Calculated properties

* Bi₂MnCa(001) surface in P4/nmm, tetragonal, top layer 2 Bi, then Ca: r²SCAN+rVV10 workfunction 4.86 eV
* NiPt₃La₃(100) surface in Imm2, orthorhombic, 8.1 Å thick layer: DFT (PBEsol) workfunction 3.14 eV
* MoIr2 in I41/amd, (001) surface, 17.3 Å film: vdW-DF-cx workfunction 4.83 eV
* V₂PdTe₆, two-dimensional structure: DFT-LDA workfunction 5.00 eV
* Ni₄WP₁₆(100) surface in C2/c, monoclinic, top layer 2 P, then P: r2SCAN meta-GGA workfunction 5.38 eV
* Gd2BiO2 in I4/mmm, (103) surface, ending in O over Gd2Bi: r2SCAN meta-GGA workfunction 3.32 eV
* NiMgSb₂(02-21) surface in P-3m1, trigonal, NM calculation: r2SCAN meta-GGA workfunction 4.27 eV
* Ca₄SrBa₄(101) surface in I4/mmm, tetragonal, top layer 2 Ca, then Ba: r2SCAN meta-GGA workfunction 2.55 eV
* Rh2AlSi2 in P-3m1, (10-10) surface: r2SCAN meta-GGA workfunction 4.23 eV
* ScB₂C₂(010) surface in Pbam, orthorhombic, top layer half a layer of BC, then Sc: r2SCAN meta-GGA workfunction 3.25 eV
* ZrY₂B₆(11-26) surface in P6/mmm, hexagonal: r2SCAN meta-GGA workfunction 3.25 eV
* AlAgZr(110) surface in Cmcm, orthorhombic, 9.1 Å thick layer: rev-vdW-DF2 workfunction 3.56 eV
* AgAuSc, slab cut parallel to the (110) plane, t ≈ 7 Å, outermost Ag atoms replaced with Cu: HSE06 hybrid DFT workfunction 3.93 eV
* Fe₅B₃(110) surface in I4/mcm, tetragonal, top layer 2 Fe, then Fe₂B₂: r2SCAN meta-GGA workfunction 4.29 eV
* NbP₂ (niobium diphosphide) in C2/m, monoclinic, (010) slab, 9.7 Å thick layer: DFT-LDA (remark: doubtful) workfunction 4.73 eV
* VSnO₄(021) surface in Cmmm, orthorhombic: r2SCAN meta-GGA workfunction 4.80 eV
* MnSi₂ (manganese disilicide), slab cut parallel to the (001) plane, thickness ≈ 15 Å: r2SCAN meta-GGA (remark: doubtful) workfunction 4.84 eV
* FeCaPN(100) surface in P4/nmm, tetragonal, top layer FeCaPN, then FeCaPN: r2SCAN meta-GGA workfunction 3.34 eV
* Mn4FeGa3 in P-31m, (10-11) surface: r2SCAN meta-GGA workfunction 4.33 eV
* FeNi3 in C2/m, (100) surface, ending in FeNi over 2 Ni: r2SCAN meta-GGA workfunction 5.03 eV
* Ta8MoGa2Sn in Cccm, (331) surface: DFT (PBEsol) workfunction 4.10 eV
* Ga₂MgSc₂(100) surface in P4/mbm, tetragonal: r2SCAN meta-GGA workfunction 3.87 eV
* Hg₃Eu, slab cut parallel to the (0001) plane, t ≈ 8 Å, outermost Eu atoms replaced with Y: PBEsol+SOC workfunction 4.19 eV
* TcTi₂Si₂(211) surface in P4/mbm, tetragonal: r2SCAN meta-GGA workfunction 4.38 eV